DFT results

At the r²SCAN level, orthorhombic BiO₃Y [Pnma, no. 62] shows an average ħω_LO of 58 meV.

According to r2SCAN+rVV10 and r2SCAN, rhombohedral CaSb₂Te₄ [R3̄m, no. 166] has an average ħω_LO of 17 meV.